First-principles data

single-layer antimonene in contact with Ru(11-20); r2SCAN+rVV10 (remark: the sheet didn't stay whole); work of adhesion W_adh for rigid separation 4.491 J m-2; equilibrium interlayer distance d_eq 1.66 Å; WF of the contact 4.471 eV; change in E_vac after adding the 2D layer -0.232 eV
single-layer MoS2 in contact with AuAl2(111); r2SCAN+rVV10; work of adhesion W_adh for rigid separation 0.724 J m-2; equilibrium interlayer distance d_eq 2.38 Å; WF of the contact 4.44 eV
single-layer InSe in contact with Cu3Au(111); r2SCAN+rVV10; work of adhesion W_adh for rigid separation 0.667 J m-2; equilibrium interlayer distance d_eq 2.532 Å; WF of the contact 4.955 eV; change in E_vac after adding the 2D layer -0.539 eV
monolayer InSe on Os(10-10); r2SCAN+rVV10 (remark: the sheet didn't stay whole); work of adhesion W_adh for rigid separation 3.499 J m-2; equilibrium interlayer distance d_eq 1.929 Å; WF of the contact 5.124 eV; change in E_vac after adding the 2D layer -0.066 eV